Q: What does HSE06 give for CuU<sub>3</sub>O<sub>10</sub> (copper uranium oxide) (space group P-1, #2)?
A: The calculated lowest direct bandgap is 3.25 eV and the calculated SOC-corrected band gap is 3.08 eV.

Q: What does r2SCAN give for the Ta-Ru-Sn compound Ta<sub>5</sub>Ru<sub>6</sub>Sn (space group P2/m, #10)?
A: The Fermi-level density of states g(E<sub>F</sub>) in the presence of SOC is 0.54 per eV per atom.